DFT results

GdRuO4 [P-1]; DFT-r2SCAN; unit-cell volume (24 atoms) 294.2 Å³